First-principles data

| compound | symmetry | theory | result |
|---|---|---|---|
| NiAs-type NiBi | P63/mmc, No. 194 | r²SCAN+rVV10 | unit cell volume 76.22 Å³; number of formula units Z 2 |
| Pb2SnS3 | Pmmn | SevenNet-0 (machine-learned potential) | unit cell volume 322.2 Å³; number of formula units Z 2 |
| Sr2SnIrO6 | C2/m | r²SCAN+D3(BJ) | unit cell volume (Z = 2) 254.2 Å³ |
| W2IrRh | Pmm2, No. 25 | PET-OMat-S (machine-learned potential) | unit cell volume (4 atoms) 60.24 Å³ |